Calculated properties

Compound; Space group; Case; Theory; Result; experimental value
monoclinic La3AgAl3; #12; -; r2SCAN; "modulus of rigidity 19.7 GPa; Young's modulus (Y) 50.6 GPa; Poisson's ratio 0.28; crystal density 5.52 g/cm³; bulk modulus (K) 28.6 GPa; elastic anisotropy index Aᵁ 4.7"; -
orthorhombic Cu2SiTe2Se; #36; point defect Ni_Cu; r²SCAN, against HSE06's band edges; "defect donor level below the conduction band edge 0.79 eV; depth of the defect's deepest level from the nearer band edge 0.23 eV; acceptor level position above E_v 0.85 eV; classical barrier for nonradiative carrier capture 1.35 eV; acceptor-related photoluminescence band maximum ħω_max 0.70 eV"; -
orthorhombic Mg3Zr2In3; #47; -; r2SCAN; "reflectivity (450 nm) 49 %; reflectivity (550 nm) 53 %; reflectivity (633 nm) 52 %; reflectivity (650 nm) 52 %"; -
rhombohedral Ta2Nb3Ru3; #160; -; r2SCAN; Fermi-level density of states 0.36 per eV per atom; -
InGaZnO4; P2/m; Ga on Zn's site next to W on In's site, an ordered alloy; PBE0; "association energy (Ga_Zn^• + W_In^•• ⇌ (Ga_Zn-W_In)^•••, isolated defects minus complex) -0.61 eV; association energy (Ga_Zn^• + W_In^• ⇌ (Ga_Zn-W_In)^••, isolated defects minus complex) -0.35 eV"; -
orthorhombic BeB2C2; #59; (010)-oriented surface; band alignment in G0W0 (on r²SCAN's bands); "G0W0 ionization potential of the most stable surface 4.74 eV; depth of the G0W0 quasiparticle conduction band edge below the vacuum level 3.40 eV"; -
rhombohedral ordered CuTe0.5S0.5; #160; -; r2SCAN; DOS at E_F with SOC 0.81 per eV per atom; -
monoclinic Y3CuSe6; #11; -; r2SCAN; "E above hull 22 meV/atom; cohesive energy 4.81 eV/atom; crystal density 5.75 g/cm³"; -
Ru(11-20)/MoSi2N4 monolayer contact; -; -; r²SCAN+rVV10; "unrelaxed separation energy per unit area 0.846 J/m^2; interlayer spacing at the contact 2.291 angstrom; WF of the contact 4.437 eV; vacuum level shift on adding the 2D layer -0.875 eV"; -
hexagonal lanthanum(III) oxide; -; -; r2SCAN; "frequency of the strongest IR mode 186 cm-1; integrated molar absorption coefficient of the strongest IR band 2049 km/mol; total infrared intensity 4763 km/mol; highest polar LO phonon frequency 558 cm-1"; -
zinc silicate-III; -; -; HSE06; calculated bandgap 4.7 eV; Zn2SiO4 (willemite, R-3): band gap 5.4 eV
Sr2Bi2S5; P-3m1; -; r²SCAN shifted to the HSE06 gap + SOC; "n_⊥c (λ = 589 nm) 3.76; n_c(589 nm) 3.10"; -